Computed values

formula  system  theory  remark  result
glassy Al₃NO₃  Al-site Ni (Ni_Al)  DFT-HSE06  this method failed its lab check in oxides; a learned potential made the glass  σ[ε(0/-1)] over sites, level referenced to the VBM 0.59 eV
glassy HfSiO₄  Hf-site Ge (Ge_Hf)  DFT-HSE06  this method failed its lab check; a learned potential made the glass; the carrier often lies away from the defect  σ[ε(+1/0)] over sites, level referenced to the VBM 0.25 eV
amorphous LaAlO3  interstitial F  DFT-HSE06  this method failed its lab check; a learned potential made the glass; the carrier often lies away from the defect  σ[ε(0/-1)] over sites, level referenced to the VBM 0.16 eV
glassy HfO₂  Hf-site Mg (Mg_Hf)  DFT-HSE06  this method failed its lab check; a learned potential made the glass  σ[ε(-1/-2)] over sites, level referenced to the VBM 0.15 eV
glassy Si₂N₂O  N-site S (S_N)  DFT-HSE06  this method failed its lab check in oxides; a learned potential made the glass  σ[ε(+1/0)] over sites, level referenced to the VBM 0.27 eV; σ[ε(0/-1)] over sites, level referenced to the VBM 0.78 eV; σ[ε(+1/-1)] over sites, level referenced to the VBM 0.34 eV
amorphous SrTiO3  holes trapped by the film itself  DFT-HSE06  this method failed its lab check; a learned potential made the glass  σ[ε(+2/+1)] over sites, level referenced to the VBM 0.33 eV; σ[ε(+1/0)] over sites, level referenced to the VBM 0.10 eV; σ[ε(+2/0)] over sites, level referenced to the VBM 0.18 eV
amorphous WO3  Ta on W's site  DFT-HSE06  this method failed its lab check; a learned potential made the glass; the carrier often lies away from the defect  σ[ε(-1/-2)] over sites, level referenced to the VBM 0.30 eV; σ[ε(-2/-3)] over sites, level referenced to the VBM 0.18 eV
glassy SiN₁.₃₃₃  Si-site Sn (Sn_Si)  DFT-HSE06  this method failed its lab check in oxides; a learned potential made the glass; the carrier often lies away from the defect  σ[ε(+1/0)] over sites, level referenced to the VBM 0.21 eV
glassy Sc₂O₃  Sc-site Mg (Mg_Sc)  DFT-HSE06  this method failed its lab check; a learned potential made the glass; the carrier often lies away from the defect  σ[ε(0/-1)] over sites, level referenced to the VBM 0.13 eV
glassy Al₂HfO₅  Al-site Si (Si_Al)  DFT-HSE06  this method failed its lab check; a learned potential made the glass  σ[ε(0/-1)] over sites, level referenced to the VBM 0.65 eV; σ[ε(+1/-1)] over sites, level referenced to the VBM 0.30 eV
glassy TiO₂  Ti-site Sc (Sc_Ti)  DFT-HSE06  this method failed its lab check; a learned potential made the glass; the carrier often lies away from the defect  σ[ε(0/-1)] over sites, level referenced to the VBM 0.19 eV
glassy Si₄N₂O₅  Si-site Ga (Ga_Si)  DFT-HSE06  this method failed its lab check in oxides; a learned potential made the glass; HSE06 spreads holes too much in silica; often metastable; the carrier often lies away from the defect  σ[ε(-1/-2)] over sites, level referenced to the VBM 1.07 eV